Simulation summary

1. PuRb₂Cs₃F₉ (space group P3̄m1, No. 164): r2SCAN+U zz component of the Rb electric-field-gradient tensor in its principal axis system -0.033 ×10²¹ V/m², quadrupole asymmetry parameter for rubidium 0.00, magnitude of the Rb quadrupole coupling constant 0.107 MHz, frequency of the uppermost Rb NQR line 0.053 MHz
2. AgCa (space group Cmcm, No. 63): r²SCAN zz component of the Ca electric-field-gradient tensor in its principal axis system 0.37 ×10²¹ V/m², quadrupole asymmetry parameter for calcium 0.92, magnitude of the Ca quadrupole coupling constant 0.364 MHz, frequency of the uppermost Ca NQR line 0.071 MHz, zz component of the Ag electric-field-gradient tensor in its principal axis system 4.80 ×10²¹ V/m², quadrupole asymmetry parameter for silver 0.79
3. VCuSrTe₃ (space group P2₁/m, No. 11): r2SCAN+rVV10 zz component of the Sr electric-field-gradient tensor in its principal axis system 2.88 ×10²¹ V/m², quadrupole asymmetry parameter for strontium 0.67, magnitude of the Sr quadrupole coupling constant 21.3 MHz, frequency of the uppermost Sr NQR line 3.41 MHz, zz component of the Cu electric-field-gradient tensor in its principal axis system 1.27 ×10²¹ V/m², quadrupole asymmetry parameter for copper 0.51
4. PdCu₂SiTe₄ (space group I4̄2m, No. 121): r2SCAN+rVV10 zz component of the Cu electric-field-gradient tensor in its principal axis system -0.58 ×10²¹ V/m², quadrupole asymmetry parameter for copper 0.00, magnitude of the Cu quadrupole coupling constant 3.07 MHz, frequency of the uppermost Cu NQR line 1.54 MHz, zz component of the Pd electric-field-gradient tensor in its principal axis system 2.32 ×10²¹ V/m², quadrupole asymmetry parameter for palladium 0.00
5. V₂ZrB₄ (space group Immm, No. 71): r²SCAN zz component of the Zr electric-field-gradient tensor in its principal axis system -2.40 ×10²¹ V/m², quadrupole asymmetry parameter for zirconium 0.43, magnitude of the Zr quadrupole coupling constant 10.2 MHz, frequency of the uppermost Zr NQR line 2.96 MHz, zz component of the V electric-field-gradient tensor in its principal axis system -3.71 ×10²¹ V/m², quadrupole asymmetry parameter for vanadium 0.63
6. C₈H₇BF₃K (space group Pca2₁, No. 29): r2SCAN+rVV10 zz component of the K electric-field-gradient tensor in its principal axis system 2.19 ×10²¹ V/m², quadrupole asymmetry parameter for potassium 0.07, magnitude of the K quadrupole coupling constant 3.19 MHz, frequency of the uppermost K NQR line 1.60 MHz, zz component of the B electric-field-gradient tensor in its principal axis system -1.82 ×10²¹ V/m², quadrupole asymmetry parameter for boron 0.08
7. Pd5CuZn4 (space group P4/mmm): r²SCAN zz component of the Cu electric-field-gradient tensor in its principal axis system 0.83 ×10²¹ V/m², quadrupole asymmetry parameter for copper 0.00, magnitude of the Cu quadrupole coupling constant 4.41 MHz, frequency of the uppermost Cu NQR line 2.21 MHz
8. Au₂SbAs (space group R3̄m, No. 166): r²SCAN zz component of the As electric-field-gradient tensor in its principal axis system 1.03 ×10²¹ V/m², quadrupole asymmetry parameter for arsenic 0.01, magnitude of the As quadrupole coupling constant 7.77 MHz, frequency of the uppermost As NQR line 3.88 MHz
9. Al₄GaPt₃Ca₂ (space group P4̄m2, No. 115): r²SCAN zz component of the Ca electric-field-gradient tensor in its principal axis system 1.64 ×10²¹ V/m², quadrupole asymmetry parameter for calcium 0.27, magnitude of the Ca quadrupole coupling constant 1.61 MHz, frequency of the uppermost Ca NQR line 0.343 MHz, zz component of the Ga electric-field-gradient tensor in its principal axis system -4.81 ×10²¹ V/m², quadrupole asymmetry parameter for gallium 0.00
10. HfZr2Si2 (space group P4/mbm): r²SCAN zz component of the Hf electric-field-gradient tensor in its principal axis system 3.74 ×10²¹ V/m², quadrupole asymmetry parameter for hafnium 0.00, magnitude of the Hf quadrupole coupling constant 305 MHz, frequency of the uppermost Hf NQR line 65.3 MHz, zz component of the Zr electric-field-gradient tensor in its principal axis system 0.49 ×10²¹ V/m², quadrupole asymmetry parameter for zirconium 0.58
11. V2GaN (space group P63/mmc): r²SCAN zz component of the V electric-field-gradient tensor in its principal axis system 0.56 ×10²¹ V/m², quadrupole asymmetry parameter for vanadium 0.95, magnitude of the V quadrupole coupling constant 0.707 MHz, frequency of the uppermost V NQR line 0.137 MHz, zz component of the Ga electric-field-gradient tensor in its principal axis system -13.6 ×10²¹ V/m², quadrupole asymmetry parameter for gallium 0.09
12. Pt8B2P (space group C2/m): r²SCAN zz component of the B electric-field-gradient tensor in its principal axis system -0.57 ×10²¹ V/m², quadrupole asymmetry parameter for boron 0.94, magnitude of the B quadrupole coupling constant 0.560 MHz, frequency of the uppermost B NQR line 0.319 MHz, zz component of the P electric-field-gradient tensor in its principal axis system 4.29 ×10²¹ V/m², quadrupole asymmetry parameter for phosphorus 0.30
13. AgK₂RbF₆ (space group P2₁/c, No. 14): r²SCAN zz component of the Rb electric-field-gradient tensor in its principal axis system -4.29 ×10²¹ V/m², quadrupole asymmetry parameter for rubidium 0.36, magnitude of the Rb quadrupole coupling constant 13.9 MHz, frequency of the uppermost Rb NQR line 7.07 MHz, zz component of the K electric-field-gradient tensor in its principal axis system 1.66 ×10²¹ V/m², quadrupole asymmetry parameter for potassium 0.88
14. PbHgNpCl6 (space group P-31c): r2SCAN+rVV10 zz component of the Pb electric-field-gradient tensor in its principal axis system 3.53 ×10²¹ V/m², quadrupole asymmetry parameter for lead 0.00, zz component of the Cl electric-field-gradient tensor in its principal axis system -4.80 ×10²¹ V/m², quadrupole asymmetry parameter for chlorine 0.80, magnitude of the Cl quadrupole coupling constant 9.49 MHz, frequency of the uppermost Cl NQR line 5.23 MHz
15. VMgLiO₄ (space group Cmcm, No. 63): r²SCAN zz component of the Li electric-field-gradient tensor in its principal axis system -0.16 ×10²¹ V/m², quadrupole asymmetry parameter for lithium 0.03, magnitude of the Li quadrupole coupling constant 0.155 MHz, frequency of the uppermost Li NQR line 0.077 MHz, zz component of the Mg electric-field-gradient tensor in its principal axis system -0.46 ×10²¹ V/m², quadrupole asymmetry parameter for magnesium 0.46
16. MnZrB₂O₆ (space group R3̄, No. 148): r2SCAN+U zz component of the O electric-field-gradient tensor in its principal axis system -5.74 ×10²¹ V/m², quadrupole asymmetry parameter for oxygen 0.84, magnitude of the O quadrupole coupling constant 3.55 MHz, frequency of the uppermost O NQR line 0.964 MHz